Computed values

Task: estimate the r2SCAN+rVV10 shifted to the HSE06 gap result for TlNdSe2 (No. 166).
Answer: refractive index at 589 nm (across c) 3.02 and refractive index at 589 nm (along c) 3.08

Q: What does r2SCAN+rVV10 shifted to the HSE06 gap give for TlPaSe3 (No. 148)?
A: The refractive index at 589 nm (across c) is 3.51 and the refractive index at 589 nm (along c) is 3.31.

Q: What does r2SCAN+rVV10 shifted to the HSE06 gap give for C13H11N3O (No. 2)?
A: The refractive index at 589 nm (at 20° from b) is 1.69, the refractive index at 589 nm (at 40° from a) is 1.88 and the refractive index at 589 nm (at 20° from c) is 2.05.

Task: estimate the r2SCAN shifted to the HSE06 gap + spin-orbit coupling result for AgPbScF6 (No. 163).
Answer: refractive index at 589 nm (across c) 1.64 and refractive index at 589 nm (along c) 1.63

Q: What does r2SCAN shifted to the HSE06 gap + spin-orbit coupling give for LiPoO2Br (No. 11)?
A: The refractive index at 589 nm (at 39° from c) is 2.17, the refractive index at 589 nm (at 39° from a) is 2.31 and the refractive index at 589 nm (along b) is 2.34.

Q: What does r2SCAN shifted to the HSE06 gap give for CaGeO3 (No. 15)?
A: The refractive index at 589 nm (at 39° from c) is 1.75, the refractive index at 589 nm (along b) is 1.76 and the refractive index at 589 nm (at 51° from a) is 1.78.

Q: What does r2SCAN shifted to the HSE06 gap + spin-orbit coupling give for Cs4Cd2PbSn (No. 38)?
A: The refractive index at 589 nm (along a) is 3.78, the refractive index at 589 nm (along b) is 2.61 and the refractive index at 589 nm (along c) is 3.94.

Q: What does r2SCAN+rVV10 shifted to the HSE06 gap give for Rb3Tb2TmTe6 (No. 12)?
A: The refractive index at 589 nm (perpendicular to the ab plane) is 2.57, the refractive index at 589 nm (along b) is 2.84 and the refractive index at 589 nm (along a) is 2.84.

Task: estimate the r2SCAN+U shifted to the HSE06 gap result for NaAgMoCl6 (No. 163).
Answer: refractive index at 589 nm (across c) 2.17 and refractive index at 589 nm (along c) 2.31

Task: estimate the r2SCAN+rVV10 shifted to the HSE06 gap result for CsCaGaS3 (No. 63).
Answer: refractive index at 589 nm (along a) 2.14, refractive index at 589 nm (along b) 2.09 and refractive index at 589 nm (along c) 2.15

Q: What does r2SCAN+rVV10 shifted to the HSE06 gap give for Nb2SiSe4 (No. 14)?
A: The refractive index at 589 nm (nearly perpendicular to the ab plane) is 3.22, the refractive index at 589 nm (along b) is 4.23 and the refractive index at 589 nm (at 3° from a) is 4.56.

Q: What does r2SCAN shifted to the HSE06 gap + spin-orbit coupling give for AuAlAt4 (No. 82)?
A: The refractive index at 589 nm (across c) is 2.79 and the refractive index at 589 nm (along c) is 2.78.

Q: What does r2SCAN+rVV10 shifted to the HSE06 gap give for La2PdTe3 (Pnma)?
A: The refractive index at 589 nm (along a) is 4.33, the refractive index at 589 nm (along b) is 3.89 and the refractive index at 589 nm (along c) is 4.07.

Task: estimate the r2SCAN+rVV10 shifted to the HSE06 gap result for AgRuH2Cl8 (P-1).
Answer: refractive index at 589 nm (at 4° from c) 1.84, refractive index at 589 nm (nearly perpendicular to the ac plane) 2.52 and refractive index at 589 nm (at 10° from a) 2.58

Q: What does r2SCAN+U shifted to the HSE06 gap give for gillespite-type CaCrSi4O10?
A: The refractive index at 589 nm (across c) is 1.62 and the refractive index at 589 nm (along c) is 1.63.

Task: estimate the r2SCAN+rVV10 shifted to the HSE06 gap result for K2NiSb2 (Cmcm).
Answer: refractive index at 589 nm (along a) 2.33, refractive index at 589 nm (along b) 3.27 and refractive index at 589 nm (along c) 4.38

Q: What does r2SCAN+rVV10 shifted to the HSE06 gap give for Rb2MgBr3Cl (Immm)?
A: The refractive index at 589 nm (along a) is 1.71, the refractive index at 589 nm (along b) is 1.73 and the refractive index at 589 nm (along c) is 1.73.

Task: estimate the r2SCAN+rVV10 shifted to the HSE06 gap result for C10H20I8S4 (No. 2).
Answer: refractive index at 589 nm (at 32° from b) 1.83, refractive index at 589 nm (at 47° from c) 2.48 and refractive index at 589 nm (at 52° from c) 2.78

Task: estimate the r2SCAN+rVV10 shifted to the HSE06 gap result for C4H2Cl2O3 (No. 2).
Answer: refractive index at 589 nm (at 4° from b) 1.72, refractive index at 589 nm (at 16° from c) 1.73 and refractive index at 589 nm (nearly perpendicular to the bc plane) 1.84

Q: What does r2SCAN+rVV10 shifted to the HSE06 gap give for C10H8BiCl3N2 (No. 2)?
A: The refractive index at 589 nm (at 43° from c) is 1.78, the refractive index at 589 nm (at 44° from b) is 2.05 and the refractive index at 589 nm (at 37° from a) is 2.07.

Task: estimate the r2SCAN+rVV10 shifted to the HSE06 gap result for YAgPuS4 (No. 74).
Answer: refractive index at 589 nm (along a) 2.86, refractive index at 589 nm (along b) 3.80 and refractive index at 589 nm (along c) 3.09

Task: estimate the r2SCAN+rVV10 shifted to the HSE06 gap result for RbCdBr3 (No. 62).
Answer: refractive index at 589 nm (along a) 1.91, refractive index at 589 nm (along b) 1.92 and refractive index at 589 nm (along c) 1.92

Task: estimate the r2SCAN shifted to the HSE06 gap result for RbNa2B6O10Br (No. 62).
Answer: refractive index at 589 nm (along a) 1.58, refractive index at 589 nm (along b) 1.59 and refractive index at 589 nm (along c) 1.59

Q: What does r2SCAN+rVV10 shifted to the HSE06 gap give for C18H14O (No. 2)?
A: The refractive index at 589 nm (at 45° from b) is 1.73, the refractive index at 589 nm (at 49° from a) is 2.12 and the refractive index at 589 nm (at 38° from c) is 2.39.